DFT results

amorphous Si47La36Y17 oxide by r2SCAN (remark: a learned potential made the glass) => energy of formation -3.397 eV atom⁻¹
a-Si20.7Al14.8Ti3.5O41.4N19.5 by r2SCAN (remark: a learned potential made the glass) => energy of formation -2.331 eV atom⁻¹
a-Si29.5Sc4.9Al3O46.4N16.3 by r2SCAN (remark: a learned potential made the glass) => energy of formation -2.456 eV atom⁻¹
amorphous Si47La36Sr9Ti8 oxide by r2SCAN (remark: a learned potential made the glass) => energy of formation -3.299 eV atom⁻¹
a-Al14.4Si13.4Ta4.3Y3.6O64.4 by r2SCAN (remark: a learned potential made the glass) => energy of formation -3.08 eV atom⁻¹
a-Si22.1Al11Y2.5O64.4 by r2SCAN (remark: a learned potential made the glass) => energy of formation -3.025 eV atom⁻¹
a-Si23.3La12O64.7 by r2SCAN (remark: a learned potential made the glass) => energy of formation -3.209 eV atom⁻¹
amorphous silicon-tellurium-selenium (17 at.% Si, 25.7 at.% Te and 57.3 at.% Se) by r2SCAN+D3 (remark: a learned potential made the glass) => energy of formation -0.150 eV atom⁻¹
a-Si₀.₇₂Al₀.₂₈OxNy (N/(N+O) = 0.13) by r2SCAN (remark: a learned potential made the glass) => energy of formation -2.657 eV atom⁻¹